First-principles data

When orthorhombic La2Pd3 (No. 71) is calculated with BEEF-vdW, the cell volume (10 atoms) is 235.1 Å³.